First-principles data

r²SCAN gives AlCu6Sn [P-6m2, No. 187] an E_above_hull of 45 meV atom⁻¹, an energy of cohesion of 3.83 eV per atom, a D(EF) of 0.29 per eV per atom, a γ_band of 5.44 mJ/(mol K²), a crystal density of 8.37 g/cm3 and a formation energy with SOC of -0.056 eV per atom.
r²SCAN predicts that Ge4La2PtZn3 [P-4m2, No. 115] has an E_above_hull of 49 meV atom⁻¹, an energy of cohesion of 3.99 eV per atom, a D(EF) of 0.31 per eV per atom, a γ_band of 7.2 mJ/(mol K²), a crystal density of 8.14 g/cm3 and a formation energy with SOC of -0.638 eV per atom.
r²SCAN gives In3Ir2Sr2 [C2/m, No. 12] an E_above_hull of 33 meV atom⁻¹, an energy of cohesion of 4.06 eV per atom, a D(EF) of 0.37 per eV per atom, a γ_band of 6.09 mJ/(mol K²), a crystal density of 8.84 g/cm3 and a formation energy with SOC of -0.470 eV per atom.
r2SCAN+rVV10 gives Mn2RuTe6 [P-31m] an E_above_hull of 102 meV atom⁻¹, an energy of cohesion of 3.49 eV per atom, a D(EF) of 0.55 per eV per atom, a γ_band of 11.61 mJ/(mol K²), a crystal density of 7.06 g/cm3 and a formation energy with SOC of -0.311 eV per atom.
r²SCAN predicts that AlAu2BaGa [I-4m2, No. 119] has an E_above_hull of 56 meV atom⁻¹, an energy of cohesion of 3.69 eV per atom, a D(EF) of 0.54 per eV per atom, a γ_band of 6.40 mJ/(mol K²), a crystal density of 8.97 g/cm3 and a formation energy with SOC of -0.652 eV per atom.
r²SCAN predicts that CaCoRuSi2 [I-4m2, No. 119] has an E_above_hull of 12 meV atom⁻¹, an energy of cohesion of 5.14 eV per atom, a D(EF) of 0.55 per eV per atom, a γ_band of 6.45 mJ/(mol K²) and a crystal density of 5.35 g/cm3.
r²SCAN gives Al2Ca3Cu7 [R-3m, No. 166] an E_above_hull of 37 meV atom⁻¹, an energy of cohesion of 3.58 eV per atom, a D(EF) of 0.38 per eV per atom, a γ_band of 10.7 mJ/(mol K²) and a crystal density of 5.19 g/cm3.
r²SCAN predicts that AgCu3Sc2 [P4mm, No. 99] has an E_above_hull of 19 meV atom⁻¹, an energy of cohesion of 4.01 eV per atom, a D(EF) of 0.35 per eV per atom, a γ_band of 4.98 mJ/(mol K²) and a crystal density of 6.81 g/cm3.
r²SCAN gives Al2MgRh3 [P-3m1, No. 164] an E_above_hull of 0.0 meV atom⁻¹, an energy of cohesion of 5.21 eV per atom, a D(EF) of 0.21 per eV per atom, a γ_band of 2.94 mJ/(mol K²) and a crystal density of 7.89 g/cm3.
r²SCAN gives Zr2BS [P63/mmc] an E_above_hull of 0.0 meV atom⁻¹, an energy of cohesion of 6.51 eV per atom, a D(EF) of 0.40 per eV per atom, a γ_band of 3.76 mJ/(mol K²) and a crystal density of 5.65 g/cm3.
r²SCAN predicts that LaRhCuGa2 [P4/nmm] has an E_above_hull of 1 meV atom⁻¹, an energy of cohesion of 4.48 eV per atom, a D(EF) of 0.50 per eV per atom, a γ_band of 5.85 mJ/(mol K²) and a crystal density of 8.00 g/cm3.
r2SCAN+rVV10 gives BaCuSn2Se4 [Cmcm] an E_above_hull of 49 meV atom⁻¹, an energy of cohesion of 3.89 eV per atom, a D(EF) of 0.30 per eV per atom, a γ_band of 5.68 mJ/(mol K²), a crystal density of 5.98 g/cm3 and a formation energy with SOC of -0.870 eV per atom.